Calculated properties

Within DFT-r2SCAN, cubic Ge6Mg4Pt3Rh4 (No. 223) is found to have an average volume per atom of 16 A^3/atom.